Computed values

Crystal	Symmetry	Theory	Result
Hf2ZnC	R-3m	r2SCAN	minimum Hf–C interatomic distance 2.27 Å; minimum Hf–Zn interatomic distance 2.90 Å
K2Ga2As3	P2_1/c, no. 14	r2SCAN+rVV10	minimum Ga–As interatomic distance 2.44 Å; minimum K–As interatomic distance 3.14 Å; minimum K–Ga interatomic distance 3.24 Å